Calculated properties

compound & space group & case & functional & result & experimental value \\
\hline
Cs$_{3}$U$_{2}$O$_{6}$(PO$_{4}$) & C2/c, no. 15 & - & HSE06 hybrid DFT & calculated direct band gap 4.29 eV; calculated E$_{g}$ (with SOC) 3.71 eV; calculated SOC-corrected minimum direct gap 3.71 eV & - \\
Sr$_{4}$FeIrO$_{8}$ & Cmmm, no. 65 & - & HSE06 hybrid DFT & calculated direct band gap 1.04 eV & - \\
gadolinium scandate & Imma, no. 74 & - & r2SCAN meta-GGA & calculated direct band gap 4.23 eV & - \\
Cs2CaCdP2 & P-4m2 & - & HSE06 hybrid DFT & calculated direct band gap 1.86 eV; calculated E$_{g}$ (with SOC) 1.74 eV & - \\
KEuPd2F8 & I422 & - & HSE06 hybrid DFT & calculated direct band gap 1.85 eV & - \\
LiRhHfO$_{4}$ & Imma, no. 74 & - & HSE06 hybrid DFT & calculated direct band gap 3.08 eV; calculated E$_{g}$ (with SOC) 3.09 eV; crystallographic density D$_{x}$ 7.23 g/cm³; decomposition energy ΔE$_{d}$ (compound minus competing phases) 42 meV atom⁻¹ & - \\
TlCeSn$_{2}$Br$_{8}$ & P2/m, no. 10 & - & HSE06 hybrid DFT & calculated direct band gap 3.29 eV & - \\
EuTiO$_{3}$Cl & C2/m, no. 12 & - & r2SCAN meta-GGA & calculated direct band gap 0.43 eV & - \\
LiNbO2 & P63/mmc & - & HSE06 hybrid DFT & calculated direct band gap 2.41 eV & - \\
Ra$_{2}$HfO$_{4}$ & I4/mmm, no. 139 & - & HSE06 hybrid DFT & calculated direct band gap 4.98 eV; crystallographic density D$_{x}$ 9.38 g/cm³; decomposition energy ΔE$_{d}$ (compound minus competing phases) -15 meV atom⁻¹ & - \\
Na$_{2}$In$_{2}$(HPO$_{4}$)$_{4}$·H$_{2}$O & P$\bar{1}$, no. 2 & - & HSE06 hybrid DFT & calculated direct band gap 6.08 eV; calculated E$_{g}$ (with SOC) 5.99 eV & - \\
C$_{10}$H$_{10}$N$_{2}$S$_{6}$ & P$\bar{1}$, no. 2 & - & HSE06 hybrid DFT & calculated direct band gap 1.34 eV; calculated E$_{g}$ (with SOC) 1.29 eV & - \\
Ti$_{2}$PoO$_{6}$ & P$\bar{1}$, no. 2 & - & r2SCANh & calculated direct band gap 3.77 eV; calculated E$_{g}$ (with SOC) 3.16 eV; crystallographic density D$_{x}$ 6.00 g/cm³; decomposition energy ΔE$_{d}$ (compound minus competing phases) -15 meV atom⁻¹ & - \\
MgMn$_{4}$Si$_{8}$O$_{22}$ & P$\bar{1}$, no. 2 & - & HSE06 hybrid DFT & calculated direct band gap 1.53 eV & - \\
CoSn(PO$_{4}$)$_{2}$ & P2$_{1}$/m, no. 11 & - & HSE06 hybrid DFT & calculated direct band gap 3.58 eV; calculated E$_{g}$ (with SOC) 3.55 eV & - \\
KAg$_{23}$GdAl$_{7}$F$_{48}$ & P1, no. 1 & - & HSE06 hybrid DFT & calculated direct band gap 3.31 eV & - \\
C$_{4}$H$_{3}$NO$_{4}$S$_{4}$ & P2$_{1}$/c, no. 14 & - & HSE06 hybrid DFT & calculated direct band gap 2.24 eV; calculated E$_{g}$ (with SOC) 2.01 eV & - \\
Rb$_{4}$Cu$_{2}$BiAs & Amm2, no. 38 & - & HSE06 hybrid DFT & calculated direct band gap 1.46 eV; calculated E$_{g}$ (with SOC) 1.21 eV; calculated SOC-corrected minimum direct gap 1.34 eV & - \\
BaSrSi$_{4}$O$_{4}$N$_{4}$ & P1, no. 1 & - & HSE06 hybrid DFT & calculated direct band gap 5.78 eV; calculated E$_{g}$ (with SOC) 5.78 eV & - \\
CsMgPS$_{4}$ & P2$_{1}$/m, no. 11 & - & HSE06 hybrid DFT & calculated direct band gap 3.46 eV; calculated E$_{g}$ (with SOC) 3.46 eV & - \\
Rb$_{4}$YbI$_{6}$ & R$\bar{3}$c, no. 167 & - & r2SCAN+rVV10 & calculated direct band gap 0.96 eV; calculated E$_{g}$ (with SOC) 0.41 eV & - \\
NaCaVO$_{4}$ & Cmcm, no. 63 & - & HSE06 hybrid DFT & calculated direct band gap 5.34 eV; calculated E$_{g}$ (with SOC) 5.31 eV & - \\
KLiS & P6$_{3}$/mmc, no. 194 & - & HSE06 hybrid DFT & calculated direct band gap 3.83 eV; calculated E$_{g}$ (with SOC) 3.81 eV & - \\
cesium magnesium phosphate & Pnma, no. 62 & - & HSE06 hybrid DFT & calculated direct band gap 6.29 eV; calculated E$_{g}$ (with SOC) 6.30 eV & - \\
monazite-type strontium selenate & - & - & HSE06 hybrid DFT & calculated direct band gap 5.98 eV & - \\
Rb$_{3}$Nb$_{2}$S$_{11}$ & P2$_{1}$/c, no. 14 & - & r2SCAN+rVV10 & calculated direct band gap 1.72 eV & - \\
Cs2MgCl4 & Pnma & - & HSE06 hybrid DFT & calculated direct band gap 6.51 eV; calculated E$_{g}$ (with SOC) 6.50 eV & - \\
Y$_{2}$MoO$_{5}$ & P4/m, no. 83 & - & HSE06 hybrid DFT & calculated direct band gap 1.54 eV & - \\
Na$_{2}$In$_{2}$SiS$_{6}$ & Cc, no. 9 & on the r2SCAN structure & G₀W₀@r2SCAN & calculated direct band gap 4.20 eV & band gap = 3.27 eV (monoclinic) \\
barium dititanate & Pnma, no. 62 & - & r2SCAN meta-GGA & calculated direct band gap 3.50 eV & - \\
Cs3OAt & P63/mmc & - & HSE06 hybrid DFT & calculated direct band gap 2.54 eV; calculated E$_{g}$ (with SOC) 2.50 eV; calculated SOC-corrected minimum direct gap 2.50 eV & - \\
Na$_{4}$OBr$_{2}$ & I4/mmm, no. 139 & - & HSE06 hybrid DFT & calculated direct band gap 3.46 eV; calculated E$_{g}$ (with SOC) 3.44 eV & - \\